First-principles data

Formula & Symmetry & Case & Method & Remark & Result \\
\hline
orthorhombic Ba$_{3}$Mg$_{4}$Sn$_{4}$ & Immm & - & DFT (r2SCAN) & - & crystal density 4.83 g cm⁻³; energy relative to competing phases 24 meV/atom; cohesive energy 2.98 eV/atom; N(E$_{F}$) 0.11 per eV per atom \\
tetragonal Mn$_{2}$Fe$_{3}$Si & P4mm & - & DFT (r2SCAN) & - & crystal density 7.05 g cm⁻³; energy relative to competing phases 62 meV/atom; cohesive energy 4.31 eV/atom; N(E$_{F}$) 0.52 per eV per atom \\
amorphous As41Te59 & - & - & r²SCAN+rVV10 & a learned potential made the glass & mass per unit volume 5.383 g cm⁻³; average CN 2.49; average distance between bonded atoms 2.659 angstrom; E$_{form}$ 0.116 eV/atom \\
monoclinic LaPtAu$_{2}$ & C2/c & - & DFT (r2SCAN) & elastically unstable & crystal density 14 g cm⁻³ \\
orthorhombic AlGe$_{2}$MoN$_{5}$ & Imm2 & - & DFT (r2SCAN) & - & crystal density 5.73 g cm⁻³; cohesive energy 5.15 eV/atom \\
lanthanum silicon aluminum oxynitride glass (La$_{0.53}$Si$_{0.37}$Al$_{0.1}$O$_{1.491}$N$_{0.13}$) & - & - & a learned potential & - & density (d) 4.823 g cm⁻³; number density 67.736 atoms/nm³; average coordination number of the cations 5.745 \\
orthorhombic Zr$_{2}$O & Pnnm & NSP calculation & DFT (r2SCAN) & - & crystal density 6.92 g cm⁻³; cohesive energy 6.70 eV/atom; N(E$_{F}$) 0.387 per eV per atom \\
orthorhombic La$_{3}$Ni$_{2}$Si$_{3}$ & Cmcm & - & DFT (r2SCAN) & - & crystal density 5.86 g cm⁻³; energy relative to competing phases 33 meV/atom; cohesive energy 5.13 eV/atom; N(E$_{F}$) 0.53 per eV per atom \\
Y2Ga3Ge & Pmm2 & - & DFT (r2SCAN) & - & crystal density 6.19 g cm⁻³ \\
monoclinic Sr$_{3}$AsP & P2$_{1}$/c & - & DFT (r2SCAN) & - & crystal density 3.83 g cm⁻³; energy relative to competing phases 27 meV/atom; cohesive energy 3.60 eV/atom \\
arsenic-selenium glass (50 at.% As and 50 at.% Se) & - & - & r²SCAN+rVV10 & a learned potential made the glass & volumetric mass density 4.46 g cm⁻³ \\
tetragonal ZrNb & P4/nmm & - & DFT (r2SCAN) & - & crystal density 7.43 g cm⁻³; energy relative to competing phases 55 meV/atom; cohesive energy 6.01 eV/atom; N(E$_{F}$) 1.38 per eV per atom \\
monoclinic ZnAl$_{2}$SnO$_{5}$ & C2/m & - & r²SCAN+rVV10 & - & crystal density 5.11 g cm⁻³; energy relative to competing phases 101 meV/atom; cohesive energy 5.50 eV/atom \\
monoclinic MnFe$_{3}$As$_{8}$ & P2/m & - & DFT (r2SCAN) & - & crystal density 7.14 g cm⁻³; energy relative to competing phases 7 meV/atom; cohesive energy 3.52 eV/atom; N(E$_{F}$) 0.20 per eV per atom \\
hexagonal Ni$_{2}$VGe & P6$_{3}$/mmc & - & DFT-PBEsol & - & crystal density 8.20 g cm⁻³; energy relative to competing phases 69 meV/atom; N(E$_{F}$) 0.92 per eV per atom \\
In$_{0.5}$Zn$_{0.3}$Si$_{0.13}$Al$_{0.07}$O$_{x}$ glass & - & - & r²SCAN+rVV10 & a learned potential made the glass & mass per unit volume 5.714 g cm⁻³; modulus of elasticity in tension 97.450 GPa; average coordination number of the cations 4.897; average distance between bonded atoms 2.033 angstrom; E$_{form}$ -2.020 eV/atom \\
tetragonal Sr$_{2}$Pt$_{4}$Ge$_{3}$P & P$\bar{4}$m2 & - & DFT (r2SCAN) & - & crystal density 10.3 g cm⁻³ \\
trigonal MnCrHfO$_{7}$ & P$\bar{3}$ & - & DFT (r2SCAN) & - & crystal density 5.26 g cm⁻³; energy relative to competing phases 13 meV/atom; cohesive energy 5.70 eV/atom \\
Cd2BeO3 & Pca21 & - & DFT (r2SCAN) & - & crystal density 7.04 g cm⁻³; cohesive energy 4.19 eV/atom \\
monoclinic Mn$_{16}$Rh$_{15}$GaSi$_{16}$ & Cm & - & DFT (r2SCAN) & - & crystal density 7.30 g cm⁻³; energy relative to competing phases 21 meV/atom; cohesive energy 5.07 eV/atom; N(E$_{F}$) 0.36 per eV per atom \\
orthorhombic Sc$_{2}$TiRu$_{2}$ & Cmmm & - & DFT (r2SCAN) & elastically unstable & crystal density 6.16 g cm⁻³ \\
Ge$_{0.36}$Te$_{0.31}$Se$_{0.17}$As$_{0.16}$ glass & - & - & r²SCAN+rVV10 & a learned potential made the glass & volumetric mass density 5.07 g cm⁻³ \\
mullite-type Bi$_{2}$Ga$_{4}$O$_{9}$ & - & - & DFT (r2SCAN) & - & crystal density 7.11 g cm⁻³; energy relative to competing phases -20 meV/atom; cohesive energy 4.57 eV/atom \\
orthorhombic CdAsP & I2$_{1}$2$_{1}$2$_{1}$ & - & DFT (r2SCAN) & - & crystal density 5.06 g cm⁻³; energy relative to competing phases 30 meV/atom; cohesive energy 2.59 eV/atom \\